First-principles data

LDA predicts that a (11-20)-oriented rhombohedral NiCoTaSi3 surface in R3m (7.7 Å thin film) (remark: doubtful: it includes the strain energy of another functional's geometry) has a surface energy of 2.42 J/m².

HSE06 predicts that rhombohedral MoMg3O6 in R3 has a calculated band gap of 3.85 eV.

r2SCAN gives Ru3O8 in Cmmm a magnetic moment of 0.00 μB per atom.

r2SCAN gives hexagonal BeZr2BN in P6_3/mmc a density of 6.14 g/cm³, an energy above competing phases of -12 meV/atom, a cohesive energy of 6.43 eV/atom and a states at Fermi level of 0.12 per eV per atom.

r2SCAN predicts that Y2Pt4Ge3Sb in P-4m2 has a states at the Fermi level of 0.55 per eV per atom.

HSE06 + spin-orbit coupling predicts that electrons in RuP3 in P-1 has a highest power factor over relaxation time (300 K) of 8.7 ×10¹⁰ W/(m K² s), a highest power factor over relaxation time (600 K) of 21 ×10¹⁰ W/(m K² s) and a highest power factor over relaxation time (900 K) of 28 ×10¹⁰ W/(m K² s).

r²SCAN+rVV10 predicts that orthorhombic ScNaRb2Sb2 in Ibam has a nearest neighbours (Sc–Sb) of 2.88 Å, a nearest neighbours (Na–Sb) of 3.17 Å and a nearest neighbours (Rb–Sb) of 3.74 Å.

r²SCAN+U gives tetragonal TiCeKO4 in P4/nmm a field gradient Vzz (K) of 1.59 ×10²¹ V/m², a field gradient's asymmetry (K) of 0.13, a quadrupole coupling size (K) of 2.32 MHz, a highest NQR line (K) of 1.16 MHz, a field gradient Vzz (Ti) of 1.11 ×10²¹ V/m² and a field gradient's asymmetry (Ti) of 0.12.

r²SCAN shifted to the HSE06 gap gives monoclinic TlZnSO4Cl in P2_1/c an onset of direct absorption at 1 per μm of 5.96 eV, a calculated onset above band gap of 0.25 eV, an onset of direct absorption at 10 per μm of 6.15 eV, a direct absorption at 589 nm of 0.00 per μm and an efficiency of an ideal solar cell 0.5 μm thick by direct absorption of 0.0 %.

r2SCAN predicts that a (221)-oriented orthorhombic Ga3Fe5 surface in Cmmm has a work function of 4.65 eV.

PBEsol predicts that Pb2CdS2Se in P-3m1 (at 2 GPa) has a volume of 23.7 Å³ per atom.

r²SCAN, Reuss's bound at 300 K gives orthorhombic Pt3CaO6 in Cmmm a Reuss bulk modulus at 300 K by r2SCAN of 198.8 GPa.

r²SCAN with HSE06 band edges predicts that hydrogen at an interstitial site (H_i) in rhombohedral Pt2RbS3 in R-3m has a transition level above valence band (+1/0) of 1.13 eV, a transition level below conduction band (+1/0) of 1.04 eV, a transition level above valence band (0/-1) of 1.69 eV and a transition level below conduction band (0/-1) of 0.48 eV.

rVV10 gives a sheet of Mn2Ga2Se5 (two layers, parallel, Se over Se) a density of states within about 0.2 eV of the Fermi level of 0.282 states/eV per atom, a largest spin moment on one atom of 4.260 μB and a binding energy of the two layers of 0.228 J/m².

r²SCAN+rVV10 with HSE06 band edges gives a CsS(011) [Immm]/CdTe(110) [F-43m] junction a valence offset (film less substrate) of 1.25 eV and a conduction offset (film less substrate) of 2.67 eV.

r2SCAN predicts that hexagonal Mo2SiC in P6_3/mmc has a bulk modulus of 238 GPa.

r²SCAN+U gives cubic MoO2 in Fm-3m an electrons per atom (filled shells, Mo 4d) of 3.7, a band centre from the valence band top (filled shells, Mo 4d) of -3.37 eV, an electrons per atom (filled shells, O 2p) of 4.9 and a band centre from the valence band top (filled shells, O 2p) of -3.78 eV.

r²SCAN+rVV10 predicts that KCl(100) [Fm-3m] on a BN(0001) [P6_3/mmc] substrate has a work of separation of 0.251 J/m², a shortest distance across of 3.37 Å and an interface dipole of 0.167 eV.

r²SCAN+rVV10 gives ottemannite Sn2S3 (300 K) a frequency below which heat is carried (50%) of 43 cm-1 and a frequency below which heat is carried (90%) of 116 cm-1.

rSCAN predicts that trigonal Al2Cu3Ir2Nb in P3m1 (remark: doubtful: it includes the strain energy of another functional's geometry) has a formation energy of -0.31 eV per atom.

r²SCAN+U+rVV10 predicts that monoclinic C4H14Br2N2NiO6 in P2_1/c has an electrons per atom (filled shells, C 2p) of 2.3, a band centre from the valence band top (filled shells, C 2p) of -5.75 eV, an electrons per atom (filled shells, O 2p) of 4.8, a band centre from the valence band top (filled shells, O 2p) of -3.70 eV, an electrons per atom (filled shells, Br 4p) of 5.7 and a band centre from the valence band top (filled shells, Br 4p) of -0.80 eV.

r2SCAN gives CdLu2S4 thiospinel a mean on site force constant (Lu) of 144 N/m, a mean on site force constant (Cd) of 84 N/m and a mean on site force constant (S) of 119 N/m.

MACE-MPA-0 (machine-learned potential) predicts that rhombohedral SnY2CaO6 in R3 (ε_biax = +4.5% in the (10-10) plane, all other strains zero) has a lowest optical phonon at the zone centre (negative if imaginary) of 112.5 cm⁻¹.

r2SCAN predicts that Sc7BCl12 in R3 has a shear modulus of 24.5 GPa, a Young's modulus of 59.0 GPa, a Poisson ratio of 0.20, a density of 2.83 g/cm³, a hydrostatic bulk modulus of 33.0 GPa and a universal anisotropy index of 0.16.